Compound  Space group  Case  Theory  Remark  Result  measured
Zr4Ru5Ga  P4/mmm  -  r2SCAN  -  energy above hull 22 meV/atom; cohesive energy 6.38 eV/atom; states at Fermi level 0.25 per eV per atom; unenhanced Sommerfeld coefficient 5.8 mJ/(mol K²); density 9.41 g/cm³  -
AgMnO2  C2/m, No. 12  -  r2SCAN+U  -  isochoric heat capacity (50 K) 17.6 J/(mol K); isochoric heat capacity (100 K) 37.2 J/(mol K); isochoric heat capacity (200 K) 65.2 J/(mol K); isochoric heat capacity (298 K) 79.6 J/(mol K); isochoric heat capacity (600 K) 93.6 J/(mol K); isochoric heat capacity (1000 K) 97.6 J/(mol K)  -
YBiRuO6  P-31c, No. 163  -  r2SCAN  -  energy above hull 112 meV/atom; cohesive energy 5.10 eV/atom; states at Fermi level 0.23 per eV per atom; unenhanced Sommerfeld coefficient 4.86 mJ/(mol K²); density 6.82 g/cm³; formation energy with spin-orbit coupling -1.734 eV/atom  -
ThCr2Si2-type ErFe2Ge2  -  -  PBEsol+DMFT  -  electronic heat capacity coefficient γ 22.520 mJ/(mol K²)  -
RbNa4Cu3F12  Im-3, No. 204  -  r2SCAN  -  energy above hull 45 meV/atom; cohesive energy 3.76 eV/atom; states at Fermi level 0.76 per eV per atom; unenhanced Sommerfeld coefficient 36.0 mJ/(mol K²); density 3.77 g/cm³  -
NbAu2  Cmcm, No. 63  -  PBEsol+DMFT  -  electronic heat capacity coefficient γ 4.194 mJ/(mol K²)  -
LaNi4Zn  F-43m  -  r2SCAN  -  energy above hull 71 meV/atom; cohesive energy 4.23 eV/atom; states at Fermi level 0.46 per eV per atom; unenhanced Sommerfeld coefficient 6.48 mJ/(mol K²); density 8.50 g/cm³  -
Am2O2S  P-3m1, No. 164  -  r2SCAN  -  energy above hull 0.0 meV/atom; cohesive energy 5.58 eV/atom; states at Fermi level 0.52 per eV per atom; unenhanced Sommerfeld coefficient 6.20 mJ/(mol K²); density 10.24 g/cm³; formation energy with spin-orbit coupling -2.999 eV/atom  -
K2SrV4O12  P4/nbm  -  r2SCAN  -  isochoric heat capacity (50 K) 89 J/(mol K); isochoric heat capacity (100 K) 192 J/(mol K); isochoric heat capacity (200 K) 300 J/(mol K); isochoric heat capacity (298 K) 355 J/(mol K); isochoric heat capacity (600 K) 429 J/(mol K); isochoric heat capacity (1000 K) 456 J/(mol K)  -
Hf3Zr3NiBi2  P-62m, No. 189  -  r2SCAN  -  energy above hull 0.0 meV/atom; cohesive energy 5.46 eV/atom; states at Fermi level 0.63 per eV per atom; unenhanced Sommerfeld coefficient 13.23 mJ/(mol K²); density 10.91 g/cm³; formation energy with spin-orbit coupling -0.404 eV/atom  -
ScCo(1 1 0) slab  Pm-3m, No. 221  t_film = 8.7 Å  PBEsol+DMFT  -  electronic heat capacity coefficient γ 7.636 mJ/(mol K²)  -
Rb2CdGaSb2  Ibam, No. 72  -  r2SCAN+rVV10  -  energy above hull 26 meV/atom; cohesive energy 2.39 eV/atom; states at Fermi level 0.11 per eV per atom; unenhanced Sommerfeld coefficient 1.50 mJ/(mol K²); density 4.93 g/cm³; formation energy with spin-orbit coupling -0.454 eV/atom  -
Mn3Pd12Te  P4/mmm  -  r2SCAN  -  energy above hull 30 meV/atom; cohesive energy 4.14 eV/atom; states at Fermi level 0.69 per eV per atom; unenhanced Sommerfeld coefficient 25.9 mJ/(mol K²); density 10.65 g/cm³; formation energy with spin-orbit coupling -0.316 eV/atom  -
RhPd8  I4/mmm, No. 139  -  r2SCAN  -  energy above hull 24 meV/atom; cohesive energy 4.23 eV/atom; states at Fermi level 1.22 per eV per atom; unenhanced Sommerfeld coefficient 25.92 mJ/(mol K²); density 11.82 g/cm³  -
MgTe  R3m  -  r2SCAN  -  mean linear thermal expansion coefficient at 300 K 5.920 10⁻⁶/K; mean Grüneisen parameter at 300 K 0.582; heat capacity at constant pressure at 300 K 47.06 J/(mol K); entropy at 298.15 K 74.86 J/(mol K)  MgTe (hexagonal, P63mc): standard entropy = 74.5 J/(mol K) (298 K)
ZrPd3  P63/mmc, No. 194  -  r2SCAN  -  energy above hull 19 meV/atom; cohesive energy 5.32 eV/atom; states at Fermi level 0.37 per eV per atom; unenhanced Sommerfeld coefficient 3.48 mJ/(mol K²); density 10.64 g/cm³  -
double perovskite Ba2YReO6  -  -  r2SCAN  -  energy above hull 0.0 meV/atom; cohesive energy 6.20 eV/atom; states at Fermi level 0.40 per eV per atom; unenhanced Sommerfeld coefficient 9.5 mJ/(mol K²); density 7.28 g/cm³; formation energy with spin-orbit coupling -2.922 eV/atom  -
melt-quenched amorphous Nb2O5–TiO2–Ta2O5 (26.5 mol% Nb2O5, 52.9 mol% TiO2, 20.6 mol% Ta2O5)  -  -  r2SCAN+rVV10  a learned potential made the glass  vibrational entropy at 300 K 2.30 k_B per atom; zero-point energy 72.7 meV/atom  -
Ca3Sn5  Cmcm, No. 63  -  r2SCAN  -  energy above hull 47 meV/atom; cohesive energy 3.37 eV/atom; states at Fermi level 0.36 per eV per atom; unenhanced Sommerfeld coefficient 6.80 mJ/(mol K²); density 5.23 g/cm³; formation energy with spin-orbit coupling -0.552 eV/atom  -
Cr3C  Cmcm, No. 63  -  r2SCAN  -  energy above hull 116 meV/atom; cohesive energy 4.41 eV/atom; states at Fermi level 0.74 per eV per atom; unenhanced Sommerfeld coefficient 6.96 mJ/(mol K²); density 6.87 g/cm³  -
Sc5Zr3  Pmn21, No. 31  -  r2SCAN  -  energy above hull 18 meV/atom; cohesive energy 4.64 eV/atom; states at Fermi level 1.23 per eV per atom; unenhanced Sommerfeld coefficient 23.20 mJ/(mol K²); density 4.28 g/cm³  -
Ba(O2)3  C2/c, No. 15  -  r2SCAN  -  vibrational entropy (50 K) 34.3 J/(mol K); vibrational entropy (100 K) 88.2 J/(mol K); vibrational entropy (200 K) 170.8 J/(mol K); vibrational entropy (298 K) 226.1 J/(mol K); vibrational entropy (600 K) 332.5 J/(mol K); vibrational entropy (1000 K) 416.5 J/(mol K)  -
chromium tetraboride (CrB4)  Pnnm, No. 58  -  r2SCAN  -  energy above hull 0.0 meV/atom; cohesive energy 5.92 eV/atom; states at Fermi level 0.07 per eV per atom; unenhanced Sommerfeld coefficient 0.85 mJ/(mol K²); density 4.34 g/cm³  density = 4.25 g/cm³ (orthorhombic)
VW3Se8  P-6m2, No. 187  -  r2SCAN+rVV10  -  isochoric heat capacity (50 K) 66 J/(mol K); isochoric heat capacity (100 K) 168 J/(mol K); isochoric heat capacity (200 K) 253 J/(mol K); isochoric heat capacity (298 K) 277 J/(mol K); isochoric heat capacity (600 K) 294 J/(mol K); isochoric heat capacity (1000 K) 298 J/(mol K)  -
BAl3P3As  Pmm2, No. 25  -  PET-OMAD-S (machine-learned potential)  -  lowest optical phonon at the zone centre (negative if imaginary) 79.86 cm⁻¹; mean linear thermal expansion coefficient at 300 K 3.599 10⁻⁶/K; mean Grüneisen parameter at 300 K 0.544; heat capacity at constant pressure at 300 K 162.40 J/(mol K); entropy at 298.15 K 168.80 J/(mol K)  -
Ba2RhAuN  P4/mmm, No. 123  -  PBEsol+DMFT  -  electronic heat capacity coefficient γ 4.280 mJ/(mol K²)  -
NbCo4Al5  P4/mmm  -  PBEsol+DMFT  -  electronic heat capacity coefficient γ 12.31 mJ/(mol K²)  -
Y6ZnTe5  C2/m, No. 12  -  r2SCAN+rVV10  -  energy above hull 0.0 meV/atom; cohesive energy 4.77 eV/atom; states at Fermi level 0.36 per eV per atom; unenhanced Sommerfeld coefficient 10.3 mJ/(mol K²); density 5.99 g/cm³; formation energy with spin-orbit coupling -1.405 eV/atom  -
Ba4P  Fdd2, No. 43  -  r2SCAN+rVV10  -  energy above hull 43 meV/atom; cohesive energy 3.08 eV/atom; states at Fermi level 0.25 per eV per atom; unenhanced Sommerfeld coefficient 2.90 mJ/(mol K²); density 3.59 g/cm³  -
Y2FeSn4  Amm2, No. 38  -  r2SCAN  -  energy above hull 116 meV/atom; cohesive energy 4.14 eV/atom; states at Fermi level 0.43 per eV per atom; unenhanced Sommerfeld coefficient 7.14 mJ/(mol K²); density 6.87 g/cm³; formation energy with spin-orbit coupling -0.433 eV/atom  -
Mg6Pd  Cmcm  -  r2SCAN  -  energy above hull 6 meV/atom; cohesive energy 2.29 eV/atom; states at Fermi level 0.35 per eV per atom; unenhanced Sommerfeld coefficient 5.81 mJ/(mol K²); density 2.89 g/cm³  -
NbRh2Ir  P4/mmm, No. 123  -  r2SCAN  -  energy above hull 3 meV/atom; cohesive energy 6.72 eV/atom; states at Fermi level 0.43 per eV per atom; unenhanced Sommerfeld coefficient 4.04 mJ/(mol K²); density 13.98 g/cm³; formation energy with spin-orbit coupling -0.612 eV/atom  -